Q: What does PBEsol give for CsPt₂S₃ (space group R3̄m)?
A: The unit cell volume (hexagonal axes) is 910.2 Å³ and the number of formula units Z is 6.

Q: What does MS2 give for trigonal Te (space group P3121)?
A: The unit cell volume (3 atoms) is 97.89 Å³.

Q: What does r²SCAN give for Sc₈InSe₆S₆ (space group Pm)?
A: The unit cell volume is 487.6 Å³ and the number of formula units Z is 1.

Q: What does PBEsol give for Cs3RhF6 (space group R-3)?
A: The unit cell volume (hexagonal axes) is 623.4 Å³ and the number of formula units Z is 3.

Q: What does PBEsol give for Ag₃Sb (space group P6₃/mmc)?
A: The unit cell volume is 149.0 Å³ and the number of formula units Z is 2.

Q: What does r2SCAN+rVV10 give for Cs₃As₂Cl₉ (space group P3̄m1)?
A: The unit cell volume (14 atoms) is 412.9 Å³.

Q: What does r²SCAN give for CsAuSb (space group Cmce)?
A: The unit cell volume (24 atoms) is 939.8 Å³ and the volume per atom is 39.16 Å³.

Task: estimate the LAK result for ordered Nb₀.₅Ta₀.₅Mo (space group Fm3̄m).
Answer: unit cell volume 278.8 Å³ and number of atoms in the cell 16

Task: estimate the r²SCAN result for Na₂MgSc₂Te₅ (space group P3m1).
Answer: unit cell volume (10 atoms) 287.9 Å³

Task: estimate the r²SCAN result for YCoAl₄ (space group Cmcm).
Answer: unit cell volume 408.0 Å³, number of formula units Z 4 and volume per atom 17.00 Å³

Q: What does r2SCAN+rVV10 give for YAl₃C₃ (space group P6₃/mmc)?
A: The unit cell volume (14 atoms) is 174.3 Å³.

Task: estimate the PBEsol result for half-Heusler TmNiBi.
Answer: unit cell volume 261.2 Å³ and number of formula units Z 4

Task: estimate the EAM (force field) result for Ag₃Pd (space group Pm3̄m).
Answer: unit cell volume (Z = 1) 65.36 Å³

Task: estimate the r2SCAN+rVV10 result for K₃Mg₂CdCl₉ (space group P3̄m1).
Answer: unit cell volume (Z = 1) 377.4 Å³

Q: What does r2SCAN+rVV10 give for Ti₄NbN₄ (space group I4/m)?
A: The unit cell volume (Z = 2) is 190.7 Å³ and the volume per atom is 10.59 Å³.

Task: estimate the CHGNet 0.3.0 (machine-learned potential) result for D022 VNi3 (space group I4/mmm).
Answer: unit cell volume 89.18 Å³ and number of atoms in the cell 8

Q: What does r²SCAN give for Hf4ZnIn3 (space group I4/mmm)?
A: The unit cell volume is 326.4 Å³ and the number of atoms in the cell is 16.

Task: estimate the MACE-MPA-0 (machine-learned potential) result for Li2MgBr4 (space group Cmmm).
Answer: unit cell volume (Z = 2) 343.1 Å³

Q: What does MACE-MPA-0 (machine-learned potential) give for awaruite (Ni₃Fe)?
A: The unit cell volume (Z = 1) is 44.64 Å³.

Task: estimate the PBEsol result for Sr₄Mg₄SiGe₃ (space group Pm).
Answer: unit cell volume (12 atoms) 300.0 Å³

Q: What does r²SCAN give for BaZrAs₂ (space group P6₃/mmc)?
A: The unit cell volume (Z = 2) is 214.4 Å³ and the volume per atom is 26.81 Å³.

Q: What does r²SCAN give for ErAu₂ (space group I4/mmm)?
A: The unit cell volume is 121.3 Å³, the number of formula units Z is 2 and the volume per atom is 20.21 Å³.

Q: What does PBEsol give for Y₃ZrB₈ (space group P6/mmm)?
A: The unit cell volume (12 atoms) is 136.3 Å³.

Task: estimate the mBEEF result for Pb₂SbBr (space group R3̄m).
Answer: unit cell volume (hexagonal axes) 408.4 Å³ and number of formula units Z 3